Computed values

Formula  Symmetry  Case  Theory  Remark  Result
In7AlP8  F-43m  P on Al's site  HSE  -  double donor level (2+/+) above E_v 0.86 eV; double donor level (2+/+) below E_c 0.84 eV; donor level (+/0) above E_v 1.04 eV; donor ionization energy (+/0) 0.66 eV
powellite (CaMoO₄)  -  oxygen vacancy  DD-RSH-CAM  further charges may be stable  double donor level (2+/+) above E_v 3.29 eV; double donor level (2+/+) below E_c 3.51 eV; donor level (+/0) above E_v 4.69 eV; donor ionization energy (+/0) 2.12 eV
zinc-blende AlP  -  aluminum-on-phosphorus antisite  r2SCAN with HSE06 band edges  further charges may be stable  transition level (4+/+) above E_v 0.44 eV; transition level (4+/+) below E_c 1.85 eV
zinc-blende ZnS  -  sulfur-on-zinc antisite  r2SCAN with HSE06 band edges  -  double acceptor level (-/2-) above E_v 2.43 eV; double acceptor level (-/2-) below E_c 0.94 eV
3C-AlN  -  aluminum-on-nitrogen antisite  HSE  further charges may be stable  transition level (4+/3+) above E_v 2.19 eV; transition level (4+/3+) below E_c 2.37 eV; triple donor level (3+/2+) above E_v 2.64 eV; triple donor level (3+/2+) below E_c 1.92 eV; double donor level (2+/+) above E_v 3.34 eV; double donor level (2+/+) below E_c 1.22 eV
TiSn₉O₂₀  C2/m, No. 12  antimony substitutional on tin, site 4i at 0.4 0 0.9  r2SCAN with HSE06 band edges  -  donor level (+/0) above E_v 3.25 eV; donor ionization energy (+/0) 0.02 eV
ordered inverse spinel Mg₂TiO₄  -  chlorine substitutional on oxygen, site 8d at 0.03 0.26 0.75  r2SCAN with HSE06 band edges  further charges may be stable  donor level (+/0) above E_v 3.98 eV; donor ionization energy (+/0) 1.25 eV
Ba₂Si₅N₈  Pmn2₁, No. 31  hydrogen in an interstitial position  HSE  -  transition level (+/-) above E_v 2.61 eV; transition level (+/-) below E_c 1.52 eV
leiteite ZnAs₂O₄  -  selenium substitutional on arsenic, site 4e at 0.49 0.72 0.91  r2SCAN+rVV10 with HSE06 band edges  further charges may be stable  transition level (+/-) above E_v 2.80 eV; transition level (+/-) below E_c 2.05 eV
SrMg₂Bi₂  P3̄m1, No. 164  lithium substitutional on strontium  DD-RSH-CAM  -  acceptor ionization energy (0/-) 0.02 eV; acceptor level (0/-) below E_c 1.25 eV
Mg₂HfO₄  C2/m, No. 12  nitrogen substitutional on oxygen, site 4i at 0.45 0 0.21  r2SCAN with HSE06 band edges  -  donor level (+/0) above E_v 1.01 eV; donor ionization energy (+/0) 4.47 eV; acceptor ionization energy (0/-) 2.35 eV; acceptor level (0/-) below E_c 3.13 eV
a-Si₄₂.₈₆N₅₇.₁₄ (at.%)  -  selenium substitutional on silicon, mean over sites  HSE  this method failed its lab check in oxides; a learned potential made the glass  donor level (+/0) above E_v 0.47 eV; donor ionization energy (+/0) 3.74 eV; acceptor ionization energy (0/-) 2.21 eV; acceptor level (0/-) below E_c 2.00 eV